First-principles data

Calculations on PbAgBi [P63mc] with HISS yield a unit-cell volume (Z = 2) of 167.9 Å³ and a volume per atom of 27.98 Å³.